Computed values

Calculations on Ba3Lu4O9 (R32) with TASK yield an electron effective mass of 2.28 m_e. Calculations on cobalt(II) niobate (C2/m) with r2SCAN+U yield an electron effective mass of 1.70 m_e. With GGA-PBEsol, we obtain for MgAgAlSe3 (Cc) (remark: doubtful: it relaxed to a cell whose proportions differ from the given one's by over 8%) an electron effective mass of 0.14 m_e. Calculations on Mg2Ge3O8 (C2/m) with r²SCAN yield an electron effective mass of 0.34 m_e.